Calculated properties

| Compound | Symmetry | Method | Directionally averaged long-wavelength refractive index |
|---|---|---|---|
| Ga₂Al₃N₅ | No. 44 | DFT (PBEsol) | 2.250 |